compound & space group & functional & remark & result \\
\hline
Ni2Ge & P-62m & HISS+SOC & - & cell volume V 103.7 Å³; number of formula units Z 3 \\
Mg$_3$IrGa$_3$Ge$_2$ & P$\bar{6}$2m & DFT-LDA & - & unit cell volume (9 atoms) 154.4 Å³ \\
Cu2ZrSn & P63/mmc & r2SCAN meta-GGA & - & cell volume (Z = 2) 134.7 Å³ \\
Cs$_2$NiAl$_4$Si$_2$ & P$\bar{3}$m1 & r2SCAN+rVV10 & - & volume of the unit cell 248.4 Å³; number of atoms in the cell 9; volume per atom 27.60 Å³ \\
Ba$_2$ScTaO$_6$ & Fm$\bar{3}$m & MACE-MPA-0 (machine-learned potential) & - & volume of the conventional unit cell (40 atoms) 575.0 Å³ \\
SrWON$_2$ & Pca2$_1$ & r2SCAN meta-GGA & - & volume of the conventional unit cell (20 atoms) 260.2 Å³ \\
Mg$_2$ZnO$_3$ & I4/mmm & rigid-ion Morse (force field) & - & unit-cell volume (12 atoms) 112.4 Å³; volume per atom 9.369 Å³ \\
TiMo7 & C2/m & EAM (force field) & - & volume of the unit cell (16 atoms) 253.1 Å³ \\
β-ZrNI & - & r2SCAN+D3 & - & unit cell volume (hexagonal axes) 379.1 Å³; number of atoms in the cell 18; volume per atom 21.06 Å³ \\
Mg$_2$PbGeO$_4$ & Cm & MACE-MPA-0 (machine-learned potential) & doubtful: it relaxed to a cell whose proportions differ from the given one's by over 8% & cell volume V (16 atoms) 241.2 Å³ \\
Li2NiPdCd2In2 & P-4m2 & r2SCAN meta-GGA & - & unit cell volume 132.2 Å³; number of formula units Z 1; volume per atom 16.52 Å³ \\
Au2CdSiSe4 & I-42m & HSE06 hybrid DFT & - & cell volume (16 atoms) 405.6 Å³ \\